DFT results

compound; space group; case; theory; remark; result
As2Nb5P4Ta; #44; -3% (001) biaxial strain; PET-OMAD-S (machine-learned potential); -; lowest optical phonon at the zone centre (negative if imaginary) 53.89 cm⁻¹
MnO24P6Ti3V2; #146; -; r²SCAN+U; without LO-TO splitting; highest zone-center phonon 1252 cm⁻¹